formula, space group, case, theory, remark, result
paraguanajuatite (Bi2Se3), -, +1.2% uniaxial strain along [11-20], LDA, -, lowest optical phonon at the zone centre (negative if imaginary) 45.64 cm⁻¹
sodium hafnium fluoride Na2HfF6, P-62m, -, r2SCAN, -, lowest optical phonon at the zone centre (negative if imaginary) 64.16 cm⁻¹; mean electronic relative permittivity 2.280; long-wavelength refractive index (mean over directions) 1.510; birefringence (extraordinary less ordinary index) 0.045
titanium niobium germanide TiNbGe, P4/nmm, -, PBEsol, -, lowest optical phonon at the zone centre (negative if imaginary) 97.01 cm⁻¹; resistivity from phonons at 300 K (in the basal plane) 15.51 μΩ cm; resistivity from phonons at 300 K (along c) 42.09 μΩ cm; electron-phonon coupling constant λ 0.297; electrons' mean free path at 300 K 6.620 nm
Al3PAs2, P3m1, -, GFN1-xTB (tight binding), -, lowest optical phonon at the zone centre (negative if imaginary) 45.73 cm⁻¹
silver cadmium tin telluride Ag2CdSnTe4, I-42m, -, PET-MAD-S 1.6+D3(BJ) (machine-learned potential), -, lowest optical phonon at the zone centre (negative if imaginary) 25.60 cm⁻¹
TeP2O6F2, P-3, "+1% biaxial strain in the (0001) plane, other dimensions held", HSE06+D3, -, lowest optical phonon at the zone centre (negative if imaginary) 33.36 cm⁻¹
platinum telluride PtTe, R-3m, +0.8% biaxial strain in the (0001) plane, optB88-vdW, -, lowest optical phonon at the zone centre (negative if imaginary) 83.65 cm⁻¹
AgCu intermetallic, P4/mmm, -, PBEsol, -, lowest optical phonon at the zone centre (negative if imaginary) 150.8 cm⁻¹
calcium tin arsenide CaSn2As, P4/mmm, on the lattice of CaSn2Sb, MACE-MPA-0 (machine-learned potential), -, lowest optical phonon at the zone centre (negative if imaginary) -84.43 cm⁻¹
vanadium molybdenum oxide V2MoO8, Cmm2, -2% biaxial strain in the (001) plane, PBEsol, -, lowest optical phonon at the zone centre (negative if imaginary) -112.0 cm⁻¹; mean electronic relative permittivity 5.801; long-wavelength refractive index (mean over directions) 2.409
ordered Sn0.5Ge1.5C, P3m1, -, PET-OMAD-S (machine-learned potential), -, lowest optical phonon at the zone centre (negative if imaginary) 75.54 cm⁻¹
scandium gallium aluminum nitride ScGa2AlN4, Pmm2, -, PBEsol, -, lowest optical phonon at the zone centre (negative if imaginary) 137.2 cm⁻¹; mean electronic relative permittivity 6.008; long-wavelength refractive index (mean over directions) 2.451
Ba2Bi2O5, P21/c, -, PBEsol, -, lowest optical phonon at the zone centre (negative if imaginary) 41.14 cm⁻¹
Mg3Hg3S4Se2, P3m1, on the lattice of Cd3Hg3S4Se2, PBEsol, -, lowest optical phonon at the zone centre (negative if imaginary) 20.37 cm⁻¹
PdGa, Pnma, -, r2SCAN, doubtful: it relaxed to a cell whose proportions differ from the given one's by over 8%, lowest optical phonon at the zone centre (negative if imaginary) 78.15 cm⁻¹
strontium lanthanum cobalt nitride SrLaCo2N2, P-4m2, -, PET-OMat-S (machine-learned potential), -, lowest optical phonon at the zone centre (negative if imaginary) 91.79 cm⁻¹
WPO5, C2/c, -, PET-MAD-S 1.6 (machine-learned potential), doubtful: it relaxed to a cell whose proportions differ from the given one's by over 8%, lowest optical phonon at the zone centre (negative if imaginary) 68.77 cm⁻¹
NbRu4Mo5 intermetallic, P4/mmm, -, PET-OMat-S (machine-learned potential), -, lowest optical phonon at the zone centre (negative if imaginary) 20.45 cm⁻¹
Nb3W2Mo, P2/m, +0.75% uniaxial strain along [001], PBEsol, -, lowest optical phonon at the zone centre (negative if imaginary) 106.4 cm⁻¹
NbAl intermetallic, Fd-3m, on the lattice of WAl, HSE06, -, lowest optical phonon at the zone centre (negative if imaginary) 243.7 cm⁻¹
VSi2C3, P3m1, -, PBEsol, -, lowest optical phonon at the zone centre (negative if imaginary) 127.9 cm⁻¹
Nb4Pt intermetallic, Fmmm, -, PET-OMAD-S (machine-learned potential), -, lowest optical phonon at the zone centre (negative if imaginary) 39.91 cm⁻¹
SiGe, Imm2, "-2.4% biaxial strain in the (001) plane, other dimensions held", Tersoff (force field), -, lowest optical phonon at the zone centre (negative if imaginary) 186.2 cm⁻¹
HfSn2S3Se3, P3m1, -, HSE06+D3(BJ), -, lowest optical phonon at the zone centre (negative if imaginary) 23.88 cm⁻¹